Computed values

formula; space group; theory; mean-field ordering temperature [K]; Curie–Weiss temperature [K]; magnon bandwidth [meV]; max. magnon speed [km/s]
MnAlW2O8; #2; r2SCAN; 291; -73; 270; 7.9